{"formula": "ReBr2Cl3", "sg": "P-1", "xc": "r²SCAN+rVV10", "ΔEf [eV per atom]": -0.7}
{"formula": "ordered In₀.₅Ga₀.₅As", "case": "interstitial nickel diffusion, ordered zinc-blende, q = 0", "xc": "r²SCAN", "E_mig for diffusion in three dimensions [eV]": 0.53}
{"formula": "orthorhombic ZnNiCoO₉P₂", "sg": "Pnma", "xc": "HSE", "calculated minimum direct band gap [eV]": 1.70}
{"formula": "monoclinic AlInCs₂Se₄", "sg": "C2/c", "case": "temperature: 300", "xc": "Boltzmann equation in r²SCAN", "r2SCAN BTE lattice thermal conductivity at 300 K, averaged over x, y and z [W/mK]": 0.49, "lattice thermal conductivity along the least conductive direction at 300 K (BTE, r2SCAN) [W/mK]": 0.32, "lattice thermal conductivity anisotropy ratio κ_max/κ_min at 300 K (BTE, r2SCAN)": 1.82, "mode-averaged phonon linewidth normalized by frequency at 300 K with the r2SCAN meta-GGA [%]": 3.4, "relative coherence contribution to the lattice thermal conductivity at 300 K (r2SCAN) [%]": 24}
{"formula": "LaMnSbO6", "sg": "P312", "case": "-2% biaxial strain in the (0001) plane", "xc": "GGA-PBEsol", "magnetic moment per atom [Bohr magnetons per atom]": 0.3}
{"formula": "PtO₂(110) on a ZnTe(100) substrate, coincidence cell 2", "xc": "r²SCAN+rVV10", "ideal work of separation (W_sep) [J m-2]": 1.91, "smallest cross-interface atomic separation [Å]": 1.99, "interface dipole potential step ΔV [eV]": 1.90}
{"formula": "tetragonal Ga₂CuNi₃", "sg": "P4/mmm", "xc": "r²SCAN", "real part of the dielectric function at 633 nm": -6.3, "dielectric loss factor ε″ at 633 nm wavelength": 14}
{"formula": "monoclinic Ni₂Sc₅", "sg": "C2/c", "xc": "r²SCAN with the coupling to phonons", "Sommerfeld constant γ from r2SCAN [mJ/(mol K²)]": 36.25}
{"formula": "monoclinic Ni₂CoCe₂", "sg": "C2/m", "xc": "r²SCAN", "resistivity × MFP, worst axis [×10⁻¹⁶ Ω m²]": 32.9, "spin polarisation of the current [%]": 23}
{"formula": "open-framework Si (Si24)", "sg": "Cmcm", "case": "-0.5% biaxial strain in the (010) plane", "xc": "r²SCAN", "lowest optical-branch frequency at the BZ center (negative for an imaginary mode) [cm^-1]": 57.43}
{"formula": "HfNbSe4", "sg": "P2/m", "xc": "r²SCAN+rVV10", "average interband ε₂ between 800 and 2500 nm": 7.3}
{"formula": "tetragonal Zn₄Au₃Mn", "sg": "I4/mmm", "xc": "r²SCAN", "calculated band-gap energy [eV]": 0.0}
{"formula": "hexagonal Fe₆Si₂B", "sg": "P6̄2m", "xc": "r²SCAN", "phonon free energy at 50 K [meV per atom]": 51, "phonon free energy at 100 K [meV per atom]": 50, "phonon free energy at 200 K [meV per atom]": 40, "phonon free energy at 298 K [meV per atom]": 21, "phonon free energy at 600 K [meV per atom]": -77, "phonon free energy at 1000 K [meV per atom]": -263}
{"formula": "monoclinic NbTaO₂N₂", "sg": "C2/m", "xc": "r²SCAN", "average Bader charge of Ta [e]": 2.91, "average Bader charge of Nb [e]": 2.62, "average Bader charge of O [e]": -1.22, "average Bader charge of N [e]": -1.54}
{"formula": "hexagonal InTi₂O", "sg": "P6₃/mmc", "xc": "MACE-MPA-0 (machine-learned potential)", "lowest optical-branch frequency at the BZ center (negative for an imaginary mode) [cm^-1]": 58.16}
{"formula": "orthorhombic Hg₂MgSe₃", "sg": "Imm2", "case": "selenium vacancy (V(Se)), crystallographic site 4d, (x, y, z) = (0, 0.16, 0.25)", "xc": "HSE", "remark": "further charges may be stable", "(2+/+) charge transition level above the VBM [eV]": 0.95, "(2+/+) charge transition level below the CBM [eV]": 0.02, "(+/0) charge transition level above the VBM [eV]": 0.97, "(+/0) charge transition level below the CBM [eV]": 0.00}
{"formula": "Mg2TeSe", "sg": "R3m", "xc": "HSE", "calculated minimum direct band gap [eV]": 2.63, "calculated electronic band gap Eg with SOC included [eV]": 2.34}
{"formula": "orthorhombic PtNi₂", "sg": "Pnma", "xc": "r²SCAN+SOC", "MAE density [MJ/m³]": 1.50, "MAE [meV per magnetic atom]": 0.17, "anisotropy field Ba [T]": 5.8, "hardness parameter κ": 2.11, "upper limit of the energy product [kJ/m³]": 85, "magnetization due to electron spin [T]": 0.65}
{"formula": "trigonal Cd₆S₅Se", "sg": "P31m", "xc": "r²SCAN+D3(BJ)", "remark": "without LO-TO splitting", "maximum zone-center phonon frequency (no LO-TO splitting) [cm^-1]": 296}
{"formula": "orthorhombic perovskite MgNaH₃", "case": "electron carriers", "xc": "r²SCAN+SOC", "thermopower S with 1e+18 carriers/cm³ at 300 K [μV K⁻¹]": -434, "thermopower S with 1e+19 carriers/cm³ at 300 K [μV K⁻¹]": -250, "thermopower S with 1e+20 carriers/cm³ at 300 K [μV K⁻¹]": -114, "thermopower S with 1e+21 carriers/cm³ at 300 K [μV K⁻¹]": -60}
{"formula": "triclinic Dy₂CuS₂O₁₄Te₂", "sg": "P1̄", "case": "(011) facet, terminated by half a layer of O over half a layer of S₂O₂, O, half a layer of O and Dy, from the bulk band edges", "xc": "r²SCAN", "remark": "4f levels left out", "surface ionization potential [eV]": 8.7}
{"formula": "rhombohedral SnCaO₃", "sg": "R3̄c", "xc": "r²SCAN", "electron effective mass m* [m_0]": 0.41}
{"formula": "monoclinic NaGeOsO₅", "sg": "C2/c", "xc": "r²SCAN", "mean atomic volume [Å³/atom]": 12}
{"formula": "rhombohedral SmKS₂", "sg": "R3̄m", "case": "300 K", "xc": "r²SCAN+rVV10", "frequency below which phonons contribute 50% of κL in 100 nm grains [cm^-1]": 76, "frequency below which phonons contribute 90% of κL in 100 nm grains [cm^-1]": 140}
{"formula": "NbIr(101) on an AlGa₃N₄(010) [wurtzite (11-20)] substrate", "xc": "r²SCAN+rVV10", "remark": "this method failed a lab check: work of separation", "ideal work of separation (W_sep) [J m-2]": 3.00}
{"formula": "tetragonal CrYO₄", "sg": "I4₁22", "xc": "HSE", "calculated band-gap energy [eV]": 2.0}
{"formula": "orthorhombic AgGdBaTe₂Se", "sg": "Cmcm", "xc": "r²SCAN+rVV10", "main component Vzz of the EFG tensor at Se [×10²¹ V/m²]": 8.34, "asymmetry parameter η of the Se EFG tensor": 0.96}
{"formula": "rhombohedral In₃Te₄", "sg": "R3̄m", "xc": "HISS+SOC", "calculated band-gap energy [eV]": 0.0}
{"formula": "triclinic Ti₈Gd₇O₂₆", "sg": "P1", "xc": "r²SCAN+U", "energy above the convex hull [meV per atom]": 74, "density [g/cm3]": 5.90}
{"formula": "triclinic Zr₄MgSc₃", "sg": "P1̄", "xc": "r²SCAN", "unscreened Drude plasma frequency ħω_p [eV]": 2.06, "minimum unscreened ħω_p over polarizations [eV]": 1.77, "lowest-energy plasmon [eV]": 14.22, "plasmonic quality factor −ε1/ε2 at 633 nm": 0.08, "αs (opaque sample) [%]": 40, "visible light transmission (VLT) through a 10 nm film [%]": 22}
{"formula": "orthorhombic BaGeOF₄", "sg": "Pbcm", "case": "nitrogen substituting for oxygen (N(O))", "xc": "r²SCAN with HSE06 band edges", "spectral width of the emission at T = 300 K (e⁻ capture, initial q = 0) [eV]": 0.75}
{"formula": "tetragonal Ir₂Rh₉Co", "sg": "P4/mmm", "xc": "r²SCAN", "shortest Co–Rh distance [Å]": 2.65, "nearest-neighbour Rh–Rh distance [Å]": 2.65, "shortest Rh–Ir distance [Å]": 2.68}